At the r2SCAN+rVV10 level, Zr2WO7 (space group C2) shows a density of 6.42 g/cm³, an energy above competing phases of 68 meV/atom and a cohesive energy of 7.18 eV/atom.

According to r²SCAN, NiPtSi2 (space group P21/m) has a density of 9.51 g/cm³, an energy above competing phases of -7 meV/atom, a cohesive energy of 5.51 eV/atom and a states at Fermi level of 0.34 per eV per atom.

At the r²SCAN level, Ni4V3Nb (space group I4mm, No. 107) shows a density of 7.999 g/cm³, a mean distance to the nearest neighbour of 2.463 Å, a lattice constant a of 4.248 Å, a lattice constant c of 11.06 Å, a mean distance from Nb to its 14 nearest neighbours of 2.741 Å and a mean distance from V to its 14 nearest neighbours of 2.723 Å.

According to r2SCAN+rVV10, amorphous Se92P8 (remark: a learned potential made the glass) has a density of 4.050 g/cm³, a Young's modulus of 11.949 GPa, a mean coordination of 2.080, a mean bond length of 2.339 Å and a formation energy of 0.077 eV/atom.

According to r²SCAN, SnIn2O5 (space group Pnnm, No. 58) has a density of 5.43 g/cm³, an energy above competing phases of 162 meV/atom and a cohesive energy of 4.48 eV/atom.

At the r2SCAN+rVV10 level, InBi5 (space group Cmmm) shows a density of 10.4 g/cm³.

According to r²SCAN, Ba2K2SCl4 (space group Pmm2, No. 25) has a density of 3.06 g/cm³, an energy above competing phases of 53 meV/atom and a cohesive energy of 4.01 eV/atom.

At the r2SCAN+rVV10 level, W3Te2Se4 (space group P-6m2) shows a density of 9.05 g/cm³.

At the a learned potential level, amorphous Mg45Si40Ta15 oxynitride with 8% N shows a density of 3.785 g/cm³, a number density of 78.784 atoms/nm³ and a mean coordination of the cations of 4.618.

At the r²SCAN level, IrRhZrHf (space group F-43m, No. 216) (remark: elastically unstable) shows a density of 13.4 g/cm³.

At the r2SCAN+rVV10 level, amorphous Te62Sb29Ge9 (remark: a learned potential made the glass) shows a density of 5.716 g/cm³, a Young's modulus of 19.869 GPa, a mean coordination of 2.667, a mean bond length of 2.839 Å and a formation energy of 0.023 eV/atom.

At the r²SCAN level, GaCsHP3O10 (space group C2, No. 5) shows a density of 3.30 g/cm³. Measurements on GaCsHP3O10 (orthorhombic) find a density of 3.302 g/cm³ (calculated from X-ray cell).

At the r2SCAN+U+rVV10 level, CoSbO2(PO4) (space group P21/c) shows a density of 5.04 g/cm³ and an energy above competing phases of 58 meV/atom.

At the r2SCAN+rVV10 level, WInO3 (space group P-1, No. 2) shows a density of 8.59 g/cm³, an energy above competing phases of 13 meV/atom and a cohesive energy of 5.83 eV/atom.

According to r²SCAN, Ga2SiO5 (space group P21/m) has a density of 4.88 g/cm³, an energy above competing phases of 27 meV/atom and a cohesive energy of 5.48 eV/atom.

According to r2SCAN+rVV10, WONH (space group P3m1) has a density of 9.42 g/cm³, an energy above competing phases of -55 meV/atom and a cohesive energy of 5.80 eV/atom.

According to r²SCAN, PbMg15B144N16 (space group R3m, No. 160) has a density of 2.80 g/cm³, an energy above competing phases of 11 meV/atom and a cohesive energy of 6.08 eV/atom.

At the r²SCAN level, ScLiTe2 (space group Pmma, No. 51) shows a density of 4.871 g/cm³ and a mean distance to the nearest neighbour of 2.928 Å.

At the r²SCAN level, AgSbSe (space group P21/c, No. 14) shows a density of 6.70 g/cm³, an energy above competing phases of 62 meV/atom, a cohesive energy of 2.75 eV/atom and a states at Fermi level of 0.03 per eV per atom.

At the r2SCAN+rVV10 level, ZnCu3O4 (space group P-43n, No. 218) shows a density of 6.66 g/cm³, an energy above competing phases of 48 meV/atom and a cohesive energy of 4.15 eV/atom.

According to r²SCAN, UCr6P4 (space group P-6m2) has a density of 7.31 g/cm³.

According to r2SCAN+rVV10, amorphous B2O3-Al2O3 (molar ratio 57:43) (remark: a learned potential made the glass) has a density of 2.465 g/cm³, a Young's modulus of 82.033 GPa, a mean coordination of the cations of 3.721, a mean bond length of 1.603 Å and a formation energy of -2.797 eV/atom.

At the HSE06 level, ZrDy2S5 (space group Pnma, No. 62) shows a density of 5.95 g/cm³ and an energy above competing phases of -1 meV/atom.

According to r²SCAN, Al4Pt5Rh2Zr (space group I4/mmm, No. 139) has a density of 13.07 g/cm³, an energy above competing phases of 27 meV/atom, a cohesive energy of 6.05 eV/atom and a states at Fermi level of 0.13 per eV per atom.